Computed values

Compound, Symmetry, Case, Theory, Remark, Result
La₂FeSnO₆(112̄0) surface, "R3̄, #148", 5.8 Å film, HSEsol, not the ground state, magnetization M 0.40 μ_B/atom
amorphous La₁₈.₁₈Si₁₈.₁₈O₆₃.₆₄, -, Zr_La defect, hybrid DFT (HSE06), this method failed its lab check; a learned potential made the glass, standard deviation over sites of the +1/0 transition level above the valence band edge 0.46 eV; standard deviation over sites of the +1/-1 transition level above the valence band edge 0.42 eV